DFT results

We ran r²SCAN and PBEsol+U on monoclinic AgCrTiS4 [Cm, No. 8] (remark: signs depend on the cell's orientation) and found that its piezoelectric tensor component e31 is 0.38 C/m², its piezoelectric tensor component e32 is 0.34 C/m², its piezoelectric tensor component e33 is -0.17 C/m² and its piezoelectric tensor component e35 is -0.01 C/m².